Rh₃Tl₂Pb [P6/mmm] by DFT-PBEsol => ΔH_f -0.01 eV/atom